Simulation summary

Calculations on monoclinic Al2Se3S2 (Cm) with r2SCAN+D3(BJ) (remark: doubtful) yield a hole eff. mass (directional harmonic avg.) of 2.563 m₀. Calculations on rhombohedral Ba2SrIn4O9 (R32) with DFT-r2SCAN (remark: doubtful) yield a hole eff. mass (directional harmonic avg.) of 1.889 m₀. Calculations on orthorhombic Au4CdHgBr8 (Amm2) with MN15-L (remark: doubtful) yield a hole eff. mass (directional harmonic avg.) of 2.069 m₀. With DFT-PBEsol, we obtain for orthorhombic MgSiAsP (I212121) (superlattice with a 1 + 1 repeat) a hole eff. mass (directional harmonic avg.) of 0.280 m₀, a Hill-averaged shear modulus G_H of 29.39 GPa, a Hill-averaged Young's modulus of 77.16 GPa, a max. Γ phonon freq. (computed cell) of 464.6 1/cm, a VRH Poisson's ratio of 0.313 and a longitudinal wave speed c_L in a polycrystal of 6.005 km s⁻¹. Calculations on rhombohedral potassium cyanide (R3m) with TM yield a hole eff. mass (directional harmonic avg.) of 3.716 m₀. Calculations on orthorhombic KLiTlTaSe4 (I222) with TM (remark: doubtful) yield a hole eff. mass (directional harmonic avg.) of 1.137 m₀. Calculations on rhombohedral YCa2SbO6 (R3) with DFT-PBEsol yield a hole eff. mass (directional harmonic avg.) of 3.077 m₀, a Hill-averaged shear modulus G_H of 69.12 GPa, a Hill-averaged Young's modulus of 177.8 GPa, an elastic stiffness coefficient c11 of 254.7 GPa and an elastic stiffness coefficient c12 of 113.7 GPa. With BLYP+D3, we obtain for monoclinic SrBi2O4 (C2/m) ((100) biaxial strain, ε = -1%) a hole eff. mass (directional harmonic avg.) of 1.984 m₀.